r2SCAN+rVV10 gives EuInI3 (Cmcm) an E_hull of 20 meV/atom, a cohesion energy of 3.18 eV/atom, a mass per unit volume of 5.25 g/cm^3 and a ΔEf with SOC of -1.281 eV/atom. DFT (r2SCAN) gives PtAuGa2 (C2/m) a stiffness coefficient c11 of 132 GPa, a stiffness coefficient c12 of 121 GPa, a stiffness coefficient c13 of 80.6 GPa, a stiffness coefficient c22 of 126 GPa, a stiffness coefficient c23 of 80.2 GPa and a stiffness coefficient c33 of 319 GPa. DFT (r2SCAN) predicts that a nearest-neighbor V_O–Si_Hf pair in HfZrO4 (Pc) (an ordered alloy) has an association energy (positive = bound) for Si_Hf[0] + V_O[+2] -> (Si_Hf–V_O)[+2] of 1.41 eV, an association energy (positive = bound) for Si_Hf[0] + V_O[0] -> (Si_Hf–V_O)[0] of 0.68 eV and an association energy (positive = bound) for Si_Hf[-1] + V_O[0] -> (Si_Hf–V_O)[-1] of 0.83 eV. diffusion Monte Carlo on cohesion (with LDA's fixed nodes, against r2SCAN) predicts that B18H16S2 (P21/c) has a cohesive energy correction ΔE_coh from diffusion quantum Monte Carlo of -0.09 eV/atom. hybrid DFT (HSE06) gives Sb on Ge's site in thortveitite-type Sc2Ge2O7 (C2/m) (remark: The perfect crystal gains by a distortion that a defect or a carrier set off in another calculation, so it is probably unstable at 0 K, and these numbers are for the undistorted form) a transition level (+1/-1) above Ev of 3.90 eV and a transition level (+1/-1) below Ec of 2.43 eV. DFT (r2SCAN) predicts that V5Mo (Cmmm) has a V-3d N(EF) per eV per V atom of 1.32 and a Mo-4d N(EF) per eV per Mo atom of 0.44. MS-B86bl predicts that Co2NiCu2Al5 (Cm) (on the lattice of Ru2NiCu2Al5) has a DOS within ~0.2 eV of EF of 0.489 states/eV per atom. hybrid DFT (HSE06) gives BaSrCa2Cl8 (P2/m) a computed energy band gap of 6.67 eV. HISS+SOC predicts that HfTiTe4 (P2/m) (at 3 GPa) has a computed energy band gap of 0.00 eV. DFT (r2SCAN) predicts that CeAuCd (P-62m) has a Bader volume averaged over Ce sites of 22.3 Å3, a Bader volume averaged over Au sites of 28.3 Å3 and a Bader volume averaged over Cd sites of 23.1 Å3. r2SCAN+rVV10 gives Sr5Sn2As6 (Pbam) (at 300 K) a lattice thermal conductivity along the a axis within a single 100 nm grain of 0.96 W m-1 K-1, a single-grain lattice thermal conductivity κl (b axis, 100 nm grain) of 0.96 W m-1 K-1 and a phonon thermal conductivity in the c direction inside one 100 nm grain of 2.3 W m-1 K-1. r2SCAN+rVV10 with HSE06 band edges gives a V_Hg center in MgHg2Te3 (Cmc21) (in the growth that favours it most) an energy of formation for net charge +2 with the electron chemical potential at the VBM of 1.25 eV, an energy of formation for net charge +1 with the electron chemical potential at the VBM of 1.93 eV, an energy of formation for net charge 0 with the electron chemical potential at the VBM of 1.66 eV, an energy of formation for net charge -1 with the electron chemical potential at the VBM of 2.09 eV and an energy of formation for net charge -2 with the electron chemical potential at the VBM of 2.29 eV. DFT (r2SCAN) predicts that PtTe (R-3m) has a bulk modulus of 55 GPa. r2SCAN+rVV10 gives LaY2Te3 (Immm) a reflection dip wavelength λ_dip of 470 nm and a dip reflectance of 12 %. DFT (r2SCAN) predicts that Nb7N9 (P3121) has a net magnetic moment μ of 0.00 μ_B/atom. r2SCAN+rVV10 predicts that a film of SrPd2(110) on Sr2Ta2O7(010) has a shortest film–substrate distance of 2.57 Å and a potential step due to the interface dipole of -0.29 eV.